Simulation summary

HfTa2C2 (space group Immm) | PBEsol | volume per atom: 13.4 Å3/atom
LiFe6Ge4 (space group R-3m) | r2SCAN | average interband dielectric loss factor ε″ over the 800–2500 nm band: 36
SrPb2Br6·5H2O (space group C2/c) | HSE06 | calculated minimum direct energy gap: 4.59 eV | calculated E_gap with SO coupling: 3.74 eV | calculated minimum vertical band gap in the presence of SOC: 3.83 eV
Zr3BSe2 (space group Fddd) | r2SCAN | DOS at the Fermi level: 0.26 per eV per atom
bismuth titanate (Bi4Ti3O12) (space group Cc) | r2SCAN shifted to the HSE06 gap + SOC | refractive index at 589 nm at 40° to the c axis: 2.50 | n (λ = 589 nm, E at 40° to a): 2.51 | n (E ∥ b, λ = 589 nm): 2.57 [measured: Bi4Ti3O12 (phase not stated): refractive index = 2.59 (single crystal)]
Rb5SiO4(OH) (space group C2/m) | r2SCAN | elastic stiffness constant C44: 9.6 GPa | elastic stiffness constant C55: 17.7 GPa | elastic stiffness constant C66: 14.2 GPa | elastic stiffness constant C15: 6.0 GPa | elastic stiffness constant C25: 3.6 GPa | elastic stiffness constant C35: 4.3 GPa
Na2Mg2WO6 (space group C2/m) | r2SCAN | me* (DOS): 3.4 m_e | effective conduction band density of states (300 K): 1.6e+20 cm⁻³ | energy difference between the first and second conduction bands: 0.31 eV | effective mass (holes): 4.8 m_e | hole DOS effective mass: 4.9 m_e | effective DOS Nv (T = 300 K): 2.7e+20 cm⁻³
Sr2Pd3In2 (space group C2/m) | r2SCAN | elastic stiffness constant C44: 14.7 GPa | elastic stiffness constant C55: 18.5 GPa | elastic stiffness constant C66: 28.1 GPa | elastic stiffness constant C15: -2.9 GPa | elastic stiffness constant C25: -1.3 GPa | elastic stiffness constant C35: -2.8 GPa
Sr6HfO8 (space group Fm-3m) | SevenNet-0 (machine-learned potential) | formation energy per atom: -2.97 eV per atom
olivine-type calcium orthogermanate (010) surface, half a plane of Ca termination above O | r2SCAN | outward relaxation of surface Ca atoms relative to the slab center: -0.29 Å
AlMo3O6 (space group C2/m) | r2SCAN | maximum magnetic moment on an individual atom: 1.05 μ_B | magnetisation μ0M: 0.00 T
Sr2AlSi (space group P21/m) | r2SCAN | reflectivity for light of wavelength 450 nm: 42 % | reflectivity for light of wavelength 550 nm: 38 % | reflectivity for light of wavelength 633 nm: 46 % | reflectivity for light of wavelength 650 nm: 46 %